We ran r²SCAN on CaAg2F8 (C2/c, no. 15) and found that its closest Ag–F contact distance is 1.92 Å and its closest Ca–F contact distance is 2.32 Å.
We ran r²SCAN on TaV2Al4 (I4/mmm, no. 139) and found that its V–V nearest-neighbor distance is 2.55 Å, its Al–Al nearest-neighbor distance is 2.56 Å and its closest Ta–Al contact distance is 2.76 Å.